First-principles data

According to GFN1-xTB (tight binding), Pd7Cu in Fmmm has a unit cell volume (Z = 4) of 495.9 Å³ and a volume per atom of 15.50 Å³.

According to mBEEF, TaPt in Pm-3m has a unit cell volume (2 atoms) of 32.50 Å³.

According to PBE+U, MnTi2O5 in Cmcm has a volume of the unit cell (Z = 4) of 389.4 Å³.

According to r²SCAN, MgNiGaO4 (magnesium nickel gallium oxide) in Imma has a conventional cell volume of 276.2 Å³ and a number of formula units Z of 4.

At the PET-OMat-S (machine-learned potential) level, MgCdPCl in Pmm2 shows a unit cell volume of 109.6 Å³, a number of formula units Z of 1 and a volume per atom of 27.39 Å³.

According to GGA-PBEsol, LiHg2AlO4 (lithium mercury aluminum oxide) in P2/c has a unit cell volume of 225.3 Å³, a number of atoms in the cell of 16 and a volume per atom of 14.08 Å³.

According to r²SCAN, Pr3Ni4Ge4 (praseodymium nickel germanide) in Immm has a cell volume V (Z = 2) of 413.6 Å³.

According to r²SCAN, strontium disilicide (SrSi2) in P4132 has a cell volume V (12 atoms) of 280.2 Å³.

At the r2SCAN+U level, MoO3 in P212121 shows a cell volume (16 atoms) of 210.9 Å³ and a volume per atom of 13.18 Å³.

According to GGA-PBEsol, Ga3N2P in I-4m2 has a cell volume V of 167.0 Å³ and a number of atoms in the cell of 12.

According to r²SCAN, Li2Ca3S4 (lithium calcium sulfide) in P63mc has a unit cell volume of 371.0 Å³ and a number of formula units Z of 2.

According to r2SCAN+U, Sr3FeMoO7 in I4mm has a conventional cell volume of 323.8 Å³ and a number of formula units Z of 2.